DFT results

Calculations on TaMoGe₂Si₂ (space group Amm2) with PBEsol yield an elastic Debye temperature of 547.6 K.
With r2SCAN, we obtain for La$_{2}$Mg$_{4}$PdAu intermetallic (space group #38) an interband ε2 (3 eV) of 7.2 and an interband ε2 (5 eV) of 5.3.